First-principles data

- CuF (space group P63mc): GGA-PBE unit-cell volume (Z = 2) 48.32 Å³